r2SCAN gives WAlO4 in C2/m, monoclinic a wavenumber of the lowest-lying optical phonon at the Brillouin zone centre (negative if imaginary) of 159.5 cm⁻¹, an average linear thermal expansion coefficient at 300 K of 3.591 10⁻⁶/K, a thermodynamic Grüneisen parameter γth at 300 K of 1.011, a Cp(300 K) of 102.36 J/(mol K) and an entropy at 298.15 K of 80.34 J/(mol K). PET-OMAD-S (machine-learned potential) predicts that BaIn2P2 in R-3m, rhombohedral has a wavenumber of the lowest-lying optical phonon at the Brillouin zone centre (negative if imaginary) of 56.07 cm⁻¹, an average linear thermal expansion coefficient at 300 K of 11.20 10⁻⁶/K, a linear thermal expansion coefficient perpendicular to the c axis at 300 K of 10.06 10⁻⁶/K, a linear thermal expansion coefficient parallel to the c axis at 300 K of 13.47 10⁻⁶/K, a thermodynamic Grüneisen parameter γth at 300 K of 1.177 and a Cp(300 K) of 118.95 J/(mol K). PET-OMAD-S (machine-learned potential) gives ordered Ga0.25Al0.75As in Cm, monoclinic a wavenumber of the lowest-lying optical phonon at the Brillouin zone centre (negative if imaginary) of 58.74 cm⁻¹, an average linear thermal expansion coefficient at 300 K of 1.988 10⁻⁶/K, a thermodynamic Grüneisen parameter γth at 300 K of 0.247, a Cp(300 K) of 44.94 J/(mol K) and an entropy at 298.15 K of 60.22 J/(mol K). PET-OMAD-S (machine-learned potential) predicts that SnSi2 in I-4m2, tetragonal has a wavenumber of the lowest-lying optical phonon at the Brillouin zone centre (negative if imaginary) of 60.75 cm⁻¹, an average linear thermal expansion coefficient at 300 K of 3.774 10⁻⁶/K, a thermodynamic Grüneisen parameter γth at 300 K of 0.504, a Cp(300 K) of 65.52 J/(mol K) and an entropy at 298.15 K of 84.84 J/(mol K). PBEsol gives WC-type MoN in P-6m2 a wavenumber of the lowest-lying optical phonon at the Brillouin zone centre (negative if imaginary) of 506.4 cm⁻¹, an average linear thermal expansion coefficient at 300 K of 6.758 10⁻⁶/K, a linear thermal expansion coefficient perpendicular to the c axis at 300 K of 5.736 10⁻⁶/K, a linear thermal expansion coefficient parallel to the c axis at 300 K of 8.802 10⁻⁶/K, a thermodynamic Grüneisen parameter γth at 300 K of 2.248 and a Cp(300 K) of 41.08 J/(mol K). r2SCAN gives TiRuRhAl in F-43m, cubic a wavenumber of the lowest-lying optical phonon at the Brillouin zone centre (negative if imaginary) of 239.4 cm⁻¹, an average linear thermal expansion coefficient at 300 K of 6.694 10⁻⁶/K, a thermodynamic Grüneisen parameter γth at 300 K of 1.713, a Cp(300 K) of 89.96 J/(mol K) and an entropy at 298.15 K of 96.80 J/(mol K). PET-OMAD-S (machine-learned potential) predicts that MnFe in P-6m2, hexagonal has a wavenumber of the lowest-lying optical phonon at the Brillouin zone centre (negative if imaginary) of 210.2 cm⁻¹, an average linear thermal expansion coefficient at 300 K of 7.303 10⁻⁶/K, a linear thermal expansion coefficient perpendicular to the c axis at 300 K of 3.080 10⁻⁶/K, a linear thermal expansion coefficient parallel to the c axis at 300 K of 15.75 10⁻⁶/K, a thermodynamic Grüneisen parameter γth at 300 K of 1.655 and a Cp(300 K) of 45.08 J/(mol K). r2SCAN gives PdAg in Pmmn a wavenumber of the lowest-lying optical phonon at the Brillouin zone centre (negative if imaginary) of 70.64 cm⁻¹, an average linear thermal expansion coefficient at 300 K of 14.38 10⁻⁶/K, a thermodynamic Grüneisen parameter γth at 300 K of 2.398, a Cp(300 K) of 50.48 J/(mol K) and an entropy at 298.15 K of 78.46 J/(mol K).